Task: estimate the r²SCAN result for γ-Nb4N3 [No. 139].
Answer: vibrational entropy S_vib at T = 50 K 7.7 J/(mol K), vibrational entropy S_vib at T = 100 K 38.5 J/(mol K), vibrational entropy S_vib at T = 200 K 100.8 J/(mol K), vibrational entropy S_vib at T = 298 K 150.5 J/(mol K), vibrational entropy S_vib at T = 600 K 257.6 J/(mol K) and vibrational entropy S_vib at T = 1000 K 343.7 J/(mol K)

Q: What does r²SCAN give for Cd4Be3Si3O12S [P-43n]?
A: The vibrational entropy S_vib at T = 50 K is 37 J/(mol K), the vibrational entropy S_vib at T = 100 K is 115 J/(mol K), the vibrational entropy S_vib at T = 200 K is 269 J/(mol K), the vibrational entropy S_vib at T = 298 K is 402 J/(mol K), the vibrational entropy S_vib at T = 600 K is 715 J/(mol K) and the vibrational entropy S_vib at T = 1000 K is 984 J/(mol K).

Q: What does r²SCAN give for BaSrMgSi2O7 [No. 4]?
A: The vibrational entropy S_vib at T = 50 K is 18 J/(mol K), the vibrational entropy S_vib at T = 100 K is 64 J/(mol K), the vibrational entropy S_vib at T = 200 K is 154 J/(mol K), the vibrational entropy S_vib at T = 298 K is 229 J/(mol K), the vibrational entropy S_vib at T = 600 K is 398 J/(mol K) and the vibrational entropy S_vib at T = 1000 K is 540 J/(mol K).

Q: What does r2SCAN+U give for BaNi(SeO4)2 [R-3]?
A: The vibrational entropy S_vib at T = 50 K is 24 J/(mol K), the vibrational entropy S_vib at T = 100 K is 78 J/(mol K), the vibrational entropy S_vib at T = 200 K is 179 J/(mol K), the vibrational entropy S_vib at T = 298 K is 259 J/(mol K), the vibrational entropy S_vib at T = 600 K is 433 J/(mol K) and the vibrational entropy S_vib at T = 1000 K is 577 J/(mol K).

Task: estimate the r2SCAN+U result for MnZrF6 [No. 148].
Answer: vibrational entropy S_vib at T = 50 K 24.0 J/(mol K), vibrational entropy S_vib at T = 100 K 74.4 J/(mol K), vibrational entropy S_vib at T = 200 K 160.0 J/(mol K), vibrational entropy S_vib at T = 298 K 224.0 J/(mol K), vibrational entropy S_vib at T = 600 K 352.0 J/(mol K) and vibrational entropy S_vib at T = 1000 K 451.2 J/(mol K)

Q: What does r²SCAN give for NaSr3Be3(BO3)3F4 [No. 160]?
A: The vibrational entropy S_vib at T = 50 K is 32 J/(mol K), the vibrational entropy S_vib at T = 100 K is 110 J/(mol K), the vibrational entropy S_vib at T = 200 K is 271 J/(mol K), the vibrational entropy S_vib at T = 298 K is 407 J/(mol K), the vibrational entropy S_vib at T = 600 K is 715 J/(mol K) and the vibrational entropy S_vib at T = 1000 K is 980 J/(mol K).

Task: estimate the r²SCAN result for ordered Sr0.5Ca0.5F2 [No. 123].
Answer: vibrational entropy S_vib at T = 50 K 3.6 J/(mol K), vibrational entropy S_vib at T = 100 K 18.0 J/(mol K), vibrational entropy S_vib at T = 200 K 50.4 J/(mol K), vibrational entropy S_vib at T = 298 K 75.6 J/(mol K), vibrational entropy S_vib at T = 600 K 124.8 J/(mol K) and vibrational entropy S_vib at T = 1000 K 162.3 J/(mol K)

Task: estimate the r²SCAN result for BaPd(SO4)2 [No. 12].
Answer: vibrational entropy S_vib at T = 50 K 35 J/(mol K), vibrational entropy S_vib at T = 100 K 89 J/(mol K), vibrational entropy S_vib at T = 200 K 180 J/(mol K), vibrational entropy S_vib at T = 298 K 251 J/(mol K), vibrational entropy S_vib at T = 600 K 413 J/(mol K) and vibrational entropy S_vib at T = 1000 K 551 J/(mol K)

Task: estimate the r²SCAN result for CaZn11 [No. 141].
Answer: vibrational entropy S_vib at T = 50 K 48 J/(mol K), vibrational entropy S_vib at T = 100 K 160 J/(mol K), vibrational entropy S_vib at T = 200 K 331 J/(mol K), vibrational entropy S_vib at T = 298 K 444 J/(mol K), vibrational entropy S_vib at T = 600 K 648 J/(mol K) and vibrational entropy S_vib at T = 1000 K 800 J/(mol K)

Q: What does r²SCAN give for Mg2GeS4 [Pnma]?
A: The vibrational entropy S_vib at T = 50 K is 11.9 J/(mol K), the vibrational entropy S_vib at T = 100 K is 47.6 J/(mol K), the vibrational entropy S_vib at T = 200 K is 123.9 J/(mol K), the vibrational entropy S_vib at T = 298 K is 182.0 J/(mol K), the vibrational entropy S_vib at T = 600 K is 296.1 J/(mol K) and the vibrational entropy S_vib at T = 1000 K is 383.6 J/(mol K).

Q: What does r²SCAN give for ZrCoGa [No. 189]?
A: The vibrational entropy S_vib at T = 50 K is 6.0 J/(mol K), the vibrational entropy S_vib at T = 100 K is 27.3 J/(mol K), the vibrational entropy S_vib at T = 200 K is 66.9 J/(mol K), the vibrational entropy S_vib at T = 298 K is 93.9 J/(mol K), the vibrational entropy S_vib at T = 600 K is 144.6 J/(mol K) and the vibrational entropy S_vib at T = 1000 K is 182.4 J/(mol K).

Q: What does r2SCAN+rVV10 give for Sr3AsP [P21/c]?
A: The vibrational entropy S_vib at T = 50 K is 27.0 J/(mol K), the vibrational entropy S_vib at T = 100 K is 77.5 J/(mol K), the vibrational entropy S_vib at T = 200 K is 150.5 J/(mol K), the vibrational entropy S_vib at T = 298 K is 197.5 J/(mol K), the vibrational entropy S_vib at T = 600 K is 283.0 J/(mol K) and the vibrational entropy S_vib at T = 1000 K is 346.5 J/(mol K).

Q: What does r²SCAN give for SrBiSbO6 [No. 163]?
A: The vibrational entropy S_vib at T = 50 K is 18.0 J/(mol K), the vibrational entropy S_vib at T = 100 K is 55.8 J/(mol K), the vibrational entropy S_vib at T = 200 K is 129.6 J/(mol K), the vibrational entropy S_vib at T = 298 K is 191.7 J/(mol K), the vibrational entropy S_vib at T = 600 K is 327.6 J/(mol K) and the vibrational entropy S_vib at T = 1000 K is 437.4 J/(mol K).

Task: estimate the r²SCAN result for α-Zn3(PO4)2 [No. 15].
Answer: vibrational entropy S_vib at T = 50 K 23 J/(mol K), vibrational entropy S_vib at T = 100 K 74 J/(mol K), vibrational entropy S_vib at T = 200 K 168 J/(mol K), vibrational entropy S_vib at T = 298 K 246 J/(mol K), vibrational entropy S_vib at T = 600 K 424 J/(mol K) and vibrational entropy S_vib at T = 1000 K 575 J/(mol K)
When Zn3(PO4)2 (phase not stated) is measured, the standard entropy is 237 J/(mol K) (298 K).

Task: estimate the r2SCAN+rVV10 result for RbBa4Sb3O [No. 140].
Answer: vibrational entropy S_vib at T = 50 K 84.6 J/(mol K), vibrational entropy S_vib at T = 100 K 193.5 J/(mol K), vibrational entropy S_vib at T = 200 K 331.2 J/(mol K), vibrational entropy S_vib at T = 298 K 417.6 J/(mol K), vibrational entropy S_vib at T = 600 K 571.5 J/(mol K) and vibrational entropy S_vib at T = 1000 K 685.8 J/(mol K)

Task: estimate the r²SCAN result for orthorhombic Lu2W3O12.
Answer: vibrational entropy S_vib at T = 50 K 66 J/(mol K), vibrational entropy S_vib at T = 100 K 160 J/(mol K), vibrational entropy S_vib at T = 200 K 318 J/(mol K), vibrational entropy S_vib at T = 298 K 437 J/(mol K), vibrational entropy S_vib at T = 600 K 685 J/(mol K) and vibrational entropy S_vib at T = 1000 K 889 J/(mol K)

Q: What does r²SCAN give for K2ZnP2O7 [No. 136]?
A: The vibrational entropy S_vib at T = 50 K is 22 J/(mol K), the vibrational entropy S_vib at T = 100 K is 74 J/(mol K), the vibrational entropy S_vib at T = 200 K is 170 J/(mol K), the vibrational entropy S_vib at T = 298 K is 246 J/(mol K), the vibrational entropy S_vib at T = 600 K is 413 J/(mol K) and the vibrational entropy S_vib at T = 1000 K is 553 J/(mol K).

Q: What does r²SCAN give for Sr2DyRuO6 [No. 14]?
A: The vibrational entropy S_vib at T = 50 K is 18 J/(mol K), the vibrational entropy S_vib at T = 100 K is 66 J/(mol K), the vibrational entropy S_vib at T = 200 K is 159 J/(mol K), the vibrational entropy S_vib at T = 298 K is 234 J/(mol K), the vibrational entropy S_vib at T = 600 K is 389 J/(mol K) and the vibrational entropy S_vib at T = 1000 K is 512 J/(mol K).

Q: What does r2SCAN+U give for BiCrTeO6 [No. 163]?
A: The vibrational entropy S_vib at T = 50 K is 14.4 J/(mol K), the vibrational entropy S_vib at T = 100 K is 45.9 J/(mol K), the vibrational entropy S_vib at T = 200 K is 112.5 J/(mol K), the vibrational entropy S_vib at T = 298 K is 172.8 J/(mol K), the vibrational entropy S_vib at T = 600 K is 305.1 J/(mol K) and the vibrational entropy S_vib at T = 1000 K is 414.0 J/(mol K).

Q: What does r²SCAN give for CaYO(BO3) [No. 62]?
A: The vibrational entropy S_vib at T = 50 K is 5.6 J/(mol K), the vibrational entropy S_vib at T = 100 K is 26.6 J/(mol K), the vibrational entropy S_vib at T = 200 K is 77.0 J/(mol K), the vibrational entropy S_vib at T = 298 K is 120.4 J/(mol K), the vibrational entropy S_vib at T = 600 K is 218.4 J/(mol K) and the vibrational entropy S_vib at T = 1000 K is 300.3 J/(mol K).

Q: What does r2SCAN+rVV10 give for AlTe [C2/m]?
A: The vibrational entropy S_vib at T = 50 K is 12.0 J/(mol K), the vibrational entropy S_vib at T = 100 K is 28.2 J/(mol K), the vibrational entropy S_vib at T = 200 K is 53.4 J/(mol K), the vibrational entropy S_vib at T = 298 K is 71.0 J/(mol K), the vibrational entropy S_vib at T = 600 K is 104.2 J/(mol K) and the vibrational entropy S_vib at T = 1000 K is 129.2 J/(mol K).

Q: What does r²SCAN give for Co8Ir [No. 139]?
A: The vibrational entropy S_vib at T = 50 K is 13.5 J/(mol K), the vibrational entropy S_vib at T = 100 K is 67.5 J/(mol K), the vibrational entropy S_vib at T = 200 K is 178.2 J/(mol K), the vibrational entropy S_vib at T = 298 K is 258.3 J/(mol K), the vibrational entropy S_vib at T = 600 K is 408.6 J/(mol K) and the vibrational entropy S_vib at T = 1000 K is 522.0 J/(mol K).

Q: What does r²SCAN give for Ta2V2C3 [C2/m]?
A: The vibrational entropy S_vib at T = 50 K is 6.3 J/(mol K), the vibrational entropy S_vib at T = 100 K is 30.1 J/(mol K), the vibrational entropy S_vib at T = 200 K is 81.2 J/(mol K), the vibrational entropy S_vib at T = 298 K is 125.3 J/(mol K), the vibrational entropy S_vib at T = 600 K is 226.1 J/(mol K) and the vibrational entropy S_vib at T = 1000 K is 310.1 J/(mol K).

Q: What does r²SCAN give for alpha-Ti [No. 194]?
A: The vibrational entropy S_vib at T = 50 K is 1.7 J/(mol K), the vibrational entropy S_vib at T = 100 K is 8.1 J/(mol K), the vibrational entropy S_vib at T = 200 K is 20.6 J/(mol K), the vibrational entropy S_vib at T = 298 K is 29.5 J/(mol K), the vibrational entropy S_vib at T = 600 K is 46.2 J/(mol K) and the vibrational entropy S_vib at T = 1000 K is 58.8 J/(mol K).
As measured, it has a standard entropy of 30.6 J/(mol K) (298 K).